Calculated properties

formula & space group & theory & Neel temperature [K] & mean field temperature [K] & Curie Weiss temperature [K] & magnon bandwidth [meV] \\
\hline
tetragonal AuFeTi$_2$ & P4/mmm, tetragonal & r2SCAN & 859 & 1200 & 1020 & 419 \\
monoclinic Ga$_2$Y$_4$S & C2/m, monoclinic & r2SCAN & 102 & 129 & 77 & 186 \\